Calculated properties

Formula, Symmetry, Method, Remark, Result
tetragonal AgCuAl₃, "I4mm, tetragonal", EAM (force field), -, cell volume V (Z = 2) 158.5 Å³
cubic LaSm₃N₄, "Pm3̄m, cubic", r²SCAN, -, cell volume V (8 atoms) 133.9 Å³; volume per atom 16.74 Å³
monoclinic Nb₂CoIr₃, "C2/m, monoclinic", HSE12s, doubtful, cell volume V 182.6 Å³; number of atoms in the cell 12
tetragonal Mn₃Co, "I4/mmm, tetragonal", GGA-PBEsol, doubtful, cell volume V 167.1 Å³; number of formula units Z 4; volume per atom 10.45 Å³
rock-salt TmS, -, r²SCAN, -, cell volume V (Z = 4) 157.8 Å³; volume per atom 19.73 Å³
Pb3Zr2Te7, I4/mmm, GGA-PBEsol, -, cell volume V (24 atoms) 786.0 Å³
Po, P3221, r²SCAN, -, cell volume V 116.3 Å³; number of atoms in the cell 3; volume per atom 38.76 Å³
orthorhombic ordered In₀.₅Al₀.₅N, "Pmm2, orthorhombic", GGA-PBEsol, -, cell volume V (12 atoms) 153.3 Å³; volume per atom 12.77 Å³
trigonal ordered HgSe₀.₅Te₀.₅, "P3m1, trigonal", r2SCAN+rVV10+SOC, -, cell volume V (8 atoms) 252.1 Å³
MgCdHg2S4, I-42m, PET-OMAD-S (machine-learned potential), -, cell volume V 390.3 Å³; number of formula units Z 2; volume per atom 24.39 Å³
Rb2Ce2CdSe6, C2/m, r2SCAN+rVV10, -, cell volume V (Z = 2) 723.6 Å³; volume per atom 32.89 Å³
monoclinic TiCo₂PtSi₄, "Pm, monoclinic", GGA-PBE, -, cell volume V 109.1 Å³; number of formula units Z 1